{"compound": "triclinic ordered In₀.₅Ga₁.₅SSe₂", "space_group": "P1", "method": "SevenNet-0+D3(BJ) (machine-learned potential)", "unit cell volume (10 atoms) [Å³]": 243.1}
{"compound": "CaPb2", "space_group": "I41/amd", "method": "r2SCAN meta-GGA", "unit cell volume [Å³]": 715.0, "number of atoms in the cell": 24, "volume per atom [Å³]": 29.79}
{"compound": "trigonal BiAlTeO₆", "space_group": "P3̄1c", "method": "r2SCAN+rVV10", "unit cell volume (Z = 2) [Å³]": 222.1, "volume per atom [Å³]": 12.34}
{"compound": "triclinic W₈Sb₁₆O₄₇S", "space_group": "P1", "method": "r2SCANh", "unit cell volume [Å³]": 1045, "number of formula units Z": 1}
{"compound": "Ba6SrBi3F8", "space_group": "Pbam", "method": "r2SCAN+rVV10", "unit cell volume (Z = 4) [Å³]": 1850}
{"compound": "orthorhombic Mg₂TlAlCl₈", "space_group": "Cmmm", "method": "PET-OMat-S (machine-learned potential)", "remark": "doubtful: it relaxed to a cell whose proportions differ from the given one's by over 8%", "unit cell volume (24 atoms) [Å³]": 703.6}
{"compound": "orthorhombic Zr₄O₇Te", "space_group": "Pmm2", "method": "PET-OMAD-S (machine-learned potential)", "unit cell volume (12 atoms) [Å³]": 168.8}
{"compound": "monoclinic ordered Sc₀.₈In₀.₂N", "space_group": "C2/m", "method": "DFT (PBEsol)", "unit cell volume (20 atoms) [Å³]": 229.5}
{"compound": "monoclinic Ga₂S₃", "method": "r2SCAN meta-GGA", "unit cell volume (Z = 4) [Å³]": 439.5}
{"compound": "AgIn2Sn2", "space_group": "I4/mmm", "method": "DFT (PBEsol)", "unit cell volume (Z = 2) [Å³]": 239.8}
{"compound": "Rb2Mg3H8", "space_group": "C2/m", "method": "r2SCAN meta-GGA", "unit cell volume (26 atoms) [Å³]": 403.5}
{"compound": "alpha-FeSi₂", "method": "HISS", "unit cell volume (3 atoms) [Å³]": 35.40}